r²SCAN+rVV10 run on monoclinic CrS (chromium sulfide) in C2/c finished: unit-cell volume (8 atoms) = 130.6 Å³
PET-MAD-S 1.6+D3(BJ) (machine-learned potential) run on monoclinic Bi4Sb2Te9 in C2/m finished: volume of the conventional unit cell = 1031 Å³, number of atoms in the cell = 30, volume per atom = 34.35 Å³
PBEsol run on hcp Ag in P63/mmc finished: cell volume = 33.45 Å³, number of atoms in the cell = 2, volume per atom = 16.72 Å³
revTPSS run on tetragonal Sr-Ca-Al compound Sr2CaAl3 in P4/mmm finished: volume of the unit cell (6 atoms) = 170.2 Å³, volume per atom = 28.37 Å³
r2SCAN run on tetragonal Pt-In compound PtIn4 in P4/mmm finished: unit cell volume = 124.1 Å³, number of atoms in the cell = 5
PBE run on alpha-quartz GeO2 in P3221 finished: volume of the conventional unit cell (9 atoms) = 129.6 Å³
HSE06 run on triclinic Bi4MnFe3O12 (bismuth manganese iron oxide) in P1 finished: unit-cell volume = 271.0 Å³, number of formula units Z = 1
MACE-MPA-0 (machine-learned potential) run on hexagonal Ca-Al-Sn compound Ca3Al4Sn2 in P-62m finished: unit-cell volume = 215.7 Å³, number of atoms in the cell = 9, volume per atom = 23.97 Å³